Simulation summary

| Compound | Space group | Case | Theory | Remark | Result |
|---|---|---|---|---|---|
| orthorhombic CrFHO | P2₁2₁2₁, orthorhombic | - | r²SCAN+U | - | electron density of states mass 10 m_e; effective density of conduction states at 300 K 8.2e+20 per cm³; distance to the next conduction band of its spin 0.27 eV; hole mass 11 m_e; hole density of states mass 13 m_e; effective density of valence states at 300 K 1.2e+21 per cm³ |
| triclinic C₇H₇NO₅U | P1̄, triclinic | - | r²SCAN+rVV10 | - | elastic constant (C44) 7.0 GPa; elastic constant (C55) 12.4 GPa; elastic constant (C66) 16.2 GPa; elastic constant (C14) -3.6 GPa; elastic constant (C15) -3.1 GPa; elastic constant (C16) -8.8 GPa |
| rhombohedral Li₂O₆UZr | R3, rhombohedral | - | r2SCAN | - | distance to the next conduction band 0.53 eV; hole mass 2.6 m_e; hole density of states mass 8.8 m_e; effective density of valence states at 300 K 6.6e+20 per cm³; distance to the next valence band 0.22 eV |
| tetragonal Bi₄F₁₃K | I4̄, tetragonal | F vacancy, 2c site at fractional coordinates (0, 0.5, 0.25), growth optimized for forming this defect | r²SCAN with HSE06 band edges | further charges may be stable | formation energy with Fermi level at valence band top (charge +1) -3.49 eV |
| YCo2P2 | I4/mmm | - | r2SCAN | - | log moment slope with log volume 1.17; hydrostatic bulk modulus 155 GPa |
| tetragonal GaGeMn | I4/mmm, tetragonal | - | PBEsol | - | lattice constant a 3.882 Å; lattice constant c 11.48 Å; density 7.578 g/cm³; mean distance to the nearest neighbour 2.490 Å; shortest distance between two atoms 2.478 Å |
| monoclinic CF₂Sc₂ | C2/m, monoclinic | - | r2SCAN | - | formation energy -2.54 eV per atom |
| orthorhombic GaO₈Sr₄Ta | Cmmm, orthorhombic | p-type transport | HSE06+SOC | - | highest power factor over relaxation time (300 K) 13 ×10¹⁰ W/(m K² s); highest power factor over relaxation time (600 K) 26 ×10¹⁰ W/(m K² s); highest power factor over relaxation time (900 K) 33 ×10¹⁰ W/(m K² s) |
| orthorhombic F₆MoNa₂Rb | Pnnm, orthorhombic | - | HSE06 | - | theoretical band gap 3.81 eV |
| Ca2CuN2 | I4/mmm | - | PET-MAD-S 1.6 (machine-learned potential) | - | shear modulus (Hill average) 42.75 GPa; Young's modulus (Hill average) 110.7 GPa; elastic constant C11 129.2 GPa; elastic constant C12 75.96 GPa; elastic constant C13 46.56 GPa; elastic constant C33 223.2 GPa |
| monoclinic ScSe₂ | C2/m, monoclinic | - | G0W0@r²SCAN (with r²SCAN's spin-orbit coupling added) | - | theoretical least direct gap by G0W0 with spin-orbit coupling 2.04 eV; theoretical excess of the least direct gap over the band gap by G0W0 with spin-orbit coupling 0.73 eV |
| orthorhombic Ge₆SiSn | Amm2, orthorhombic | - | B3LYP | - | theoretical gap between filled and empty levels 0.185 eV |